* La6MgFe2 [Immm]: r2SCAN meta-GGA mean Bader basin volume (La) 32.0 Å³, mean Bader basin volume (Mg) 34.3 Å³, mean Bader basin volume (Fe) 25.3 Å³